Computed values

1. Y2Ni2O7 (space group Fd-3m), neutral Y vacancy, 44-atom cell: DFT (r2SCAN) maximum change in position of a host atom 0.247 Å